DFT results

DFT-r2SCAN run on NaLaSn (space group P6_3/mmc) finished: formation energy of the most stable exchange antisite pair = 1.38 eV
DFT-r2SCAN run on CsCeAgSe3 (space group P2_1/m) finished: r2SCAN band gap before spin-orbit correction = 0.42 eV
DFT-r2SCAN run on Ta5Nb2 (space group I4/mmm) finished: absorptive part of the interband relative permittivity at 0.5 eV = 34, absorptive part of the interband relative permittivity at 0.75 eV = 11, absorptive part of the interband relative permittivity at 1 eV = 8.2, absorptive part of the interband relative permittivity at 1.25 eV = 9.0, absorptive part of the interband relative permittivity at 1.5 eV = 8.7, absorptive part of the interband relative permittivity at 2 eV = 8.1
r²SCAN+rVV10 run on C8H16N2O4 (space group P21) finished: formation energy per atom = -0.4 eV/atom
DFT-r2SCAN run on Hf3Cu4Ge2 (space group P-62m) finished: phonon energy at 50% accumulation of the 77 K electrical resistivity = 13 meV
r²SCAN+rVV10 run on PbO (lead(II) oxide) (space group Pnma) finished: a-axis hole effective mass = 1.2 m_0, mh* (∥ c) = 2.1 m_0, hole effective mass along b = 2.6 m_0
PBE0 run on beta-silicon nitride, point defect P_{Si} (remark: some electrons of P_Si(-3) may be the host's own) finished: metastable (-2/-3) CTL above the VBM = 5.08 eV
r²SCAN+rVV10 run on SrPb2O2Cl2 (space group C2/m) finished: volume = 24 Å³/atom
DFT-r2SCAN run on K3U2TiS6 (space group C2/m) finished: magnetic moment = 0.6 μB/atom
r²SCAN+rVV10 run on Ge2Te2S (space group Cmc2_1) finished: calculated E_gap = 0.0 eV
DFT-r2SCAN run on NbRh3 (space group Pm-3m) finished: N(EF) = 0.50 per eV per atom
DFT-PBEsol run on In4Al2PSb5 (space group P3m1) finished: frequency of the lowest Γ-point optical mode (negative values denote imaginary frequencies) = 23.52 cm⁻¹